First-principles data

r²SCAN+U gives ScV2O4 (I41/amd) a conventional cell volume of 317.5 Å³ and a number of atoms in the cell of 28.
r2SCAN gives Th3Sb4 (I-43d) a unit cell volume (28 atoms) of 848.4 Å³ and a volume per atom of 30.30 Å³.
r²SCAN+rVV10 gives potassium fluorotitanate (P-3m1) a conventional cell volume of 125.6 Å³ and a number of formula units Z of 1.
rev-vdW-DF2 gives ScSnSbTe4 (R3m) a conventional cell volume (hexagonal axes, Z = 3) of 659.8 Å³.
r2SCAN gives Hf2TiPt3Zn3 (Cmcm) a unit-cell volume (36 atoms) of 592.9 Å³.
HSE06 gives vanadium digermanide (I4/mmm) a cell volume V of 85.56 Å³ and a number of atoms in the cell of 6.
PBEsol predicts that Ca2MgS3 (P-3m1) has a cell volume of 123.8 Å³, a number of atoms in the cell of 6 and a volume per atom of 20.63 Å³.
LDA gives fluorite-type chromium dioxide (Fm-3m) a unit cell volume (12 atoms) of 97.88 Å³.